Calculated properties

DFT (PBEsol) predicts that LaHgPO (space group P4/nmm) has a cell volume V of 153.0 Å³ and a number of atoms in the cell of 8.
AM05 predicts that RbLiSe (space group #187) has a cell volume V of 85.33 Å³ and a number of formula units Z of 1.
PET-OMAD-S+D3(BJ) (machine-learned potential) gives chalcopyrite copper indium telluride a cell volume V (16 atoms) of 458.2 Å³.
DFT (PBEsol) predicts that zinc-blende ZnO has a cell volume V (Z = 4) of 94.24 Å³.
PET-OMAD-S (machine-learned potential) predicts that Cu7Si (space group #225) has a cell volume V (32 atoms) of 365.6 Å³ and a volume per atom of 11.43 Å³.
r2SCAN meta-GGA gives antimony telluride (Sb2Te3) (space group #164) a cell volume V (5 atoms) of 173.2 Å³ and a volume per atom of 34.63 Å³.
r2SCAN meta-GGA gives Cu5AgAu2 (space group #55) a cell volume V of 220.2 Å³ and a number of formula units Z of 2.
SevenNet-l3i5 (machine-learned potential) predicts that IrCoSi4 (space group #166) has a cell volume V (hexagonal axes) of 253.4 Å³ and a number of atoms in the cell of 18.
PET-OMat-S (machine-learned potential) predicts that InGa2BP4 (space group Cm) has a cell volume V (Z = 2) of 312.8 Å³.
r2SCAN+rVV10 predicts that CsSnCl3 (space group R3c) has a cell volume V (hexagonal axes, 30 atoms) of 1008 Å³.
BLYP predicts that NaLa2TaS4O2 (space group #1) has a cell volume V (Z = 1) of 230.3 Å³ and a volume per atom of 23.03 Å³.
r2SCAN+rVV10 predicts that Ba3GeSe (space group #63) has a cell volume V (20 atoms) of 801.2 Å³ and a volume per atom of 40.06 Å³.
DFT-LDA predicts that Nb4C3 (space group Fmmm) has a cell volume V (28 atoms) of 341.6 Å³.
DFT (PBEsol) gives MoCu3 (space group #123) a cell volume V (4 atoms) of 49.39 Å³ and a volume per atom of 12.35 Å³.
r2SCAN meta-GGA gives K4ZnP2 (space group #166) a cell volume V (hexagonal axes, Z = 3) of 717.2 Å³.
r2SCAN+rVV10 predicts that MoSn3As6 (space group Cmmm) has a cell volume V (Z = 8) of 1747 Å³.
r2SCAN meta-GGA gives Rb2K3TeO6 (space group #12) a cell volume V of 451.2 Å³ and a number of formula units Z of 2.
DFT (PBEsol) gives MoWCoNi2Si4 (space group #1) a cell volume V of 124.0 Å³ and a number of formula units Z of 1.
DFT (PBEsol) predicts that perovskite potassium nickel trifluoride (remark: doubtful) has a cell volume V of 61.63 Å³ and a number of atoms in the cell of 5.
r2SCAN meta-GGA predicts that LiNiGa (space group #194) has a cell volume V (6 atoms) of 74.88 Å³ and a volume per atom of 12.48 Å³.
DFT (PBEsol) gives Ge7Sn (space group P3m1) a cell volume V of 194.5 Å³, a number of formula units Z of 1 and a volume per atom of 24.31 Å³.
r2SCAN meta-GGA predicts that V4MnNi10 (space group #71) has a cell volume V (Z = 2) of 333.6 Å³.
r2SCAN meta-GGA predicts that Sc5O4N2 (space group #164) has a cell volume V (Z = 1) of 125.1 Å³.
GFN1-xTB (tight binding) gives Ti3NbN4 (space group #123) a cell volume V of 68.35 Å³ and a number of formula units Z of 1.
r2SCAN meta-GGA predicts that Ta6WSi7 (space group #12) has a cell volume V (Z = 2) of 446.4 Å³.
PET-OMat-S (machine-learned potential) predicts that HfZrC (space group Pmn21) has a cell volume V of 100.8 Å³ and a number of atoms in the cell of 6.
MACE-MPA-0 (machine-learned potential) gives Ti2MnFeIr2Al2 (space group #115) a cell volume V of 109.6 Å³, a number of formula units Z of 1 and a volume per atom of 13.70 Å³.
r2SCAN meta-GGA gives TaMoW2CN3 (space group #156) a cell volume V of 82.77 Å³ and a number of formula units Z of 1.
HSE06 hybrid DFT predicts that Ti3Cu (space group #223) has a cell volume V (8 atoms) of 123.3 Å³.
PBE+D3(BJ) predicts that W2SSe3 (space group #164) has a cell volume V of 230.8 Å³ and a number of atoms in the cell of 12.
r2SCAN meta-GGA predicts that VMoSi3C5 (space group #156) has a cell volume V of 110.3 Å³ and a number of formula units Z of 1.
DFT-LDA gives Cr23C6 (space group Fm-3m) a cell volume V (Z = 4) of 1108 Å³.